Calculations on gamma′-TaCo₃ with DFT (r2SCAN) yield a density of 12.54 g cm⁻³ and a D(EF) of 0.67 per eV per atom. Measurements on TaCo3 (Pm-3m) find a density of 12.25 g/cm³ (α, Cu3Au type, X-ray density, metastable phase, X-ray diffraction).
Calculations on HfMo6S8 (P1) with DFT (r2SCAN) yield a density of 6.08 g cm⁻³, an energy relative to competing phases of -9 meV/atom and a cohesive energy of 5.21 eV per atom.
With r2SCAN+U+rVV10, we obtain for CrWF7 (P-1) a density of 5.28 g cm⁻³ and an energy relative to competing phases of 25 meV/atom.
With DFT (r2SCAN), we obtain for CoIr3Ga2Al2 (Pn-3m) a density of 12.99 g cm⁻³, an energy relative to competing phases of 67 meV/atom, a cohesive energy of 5.51 eV per atom and a D(EF) of 0.20 per eV per atom.
With DFT (r2SCAN), we obtain for PaNi₂OsBe₂ (Cmmm, #65) a density of 12.10 g cm⁻³, an energy relative to competing phases of 29 meV/atom, a cohesive energy of 5.68 eV per atom and a D(EF) of 0.48 per eV per atom.
With DFT (r2SCAN), we obtain for Ca3Fe2Sn7 (Cmmm) a density of 5.86 g cm⁻³.
Calculations on LuMg₂Cr₃S₈ (R3̄m, #166) with DFT (r2SCAN) yield a density of 3.78 g cm⁻³, an energy relative to competing phases of 37 meV/atom and a cohesive energy of 4.43 eV per atom.
Calculations on SrGa₂(SeO₃)₄ (P1̄, #2) with DFT (r2SCAN) yield a density of 4.66 g cm⁻³, an energy relative to competing phases of -16 meV/atom and a cohesive energy of 4.20 eV per atom.